DFT results

CuAlTeSe [Cc], (11-1) surface, ending in Te over Al, Te and Al, from the bulk band edges by DFT (r2SCAN) → surface electron affinity 3.65 eV
olivine-type calcium thiosilicate, (121) surface, S termination above 2 S, from the bulk band edges by hybrid DFT (HSE06) → surface electron affinity 2.67 eV
As5P, 2D form, +1.5% biaxial strain in its plane by hybrid DFT (HSE06) (remark: doubtful: the k-points may have missed a band edge, or a crossing of bands) → electron affinity 3.54 eV
HfLa2MgO6, (11-20) slab, about 11 Å thick, with S for the outermost O by HSEsol+SOC → electron affinity 3.59 eV
BaHfSe3 [Cmcm], (001) surface, 10.4 Å film by BEEF-vdW → surface electron affinity 3.66 eV
calcium magnesium tungstate [P21/c], (010) surface, 11.1 Å film by r²SCAN+D3(BJ)-ATM → surface electron affinity 3.32 eV
Ca5Ge3O11 [P-1], (001) surface, half a layer of Ca termination above O, from the bulk band edges by hybrid DFT (HSE06) → surface electron affinity -0.43 eV
Bi4O11Ta2 [P-1], (001) surface, half a layer of O termination above O, from the bulk band edges by hybrid DFT (HSE06) → surface electron affinity 3.38 eV